Crystal	Symmetry	Method	σ_abs/V for a small spherical nanoparticle in water at λ = 400–700 nm [μm²/μm³]	σ_abs/V for a small spherical nanoparticle in water at λ = 700–1350 nm [μm²/μm³]
bcc indium	-	r²SCAN	2.8	0.91
Ag7Cu	R-3m	r²SCAN	50	0.41
Ga3Ag5	Pmm2	r²SCAN	11	2.0
FeW2B2	Immm	r²SCAN	12	3.8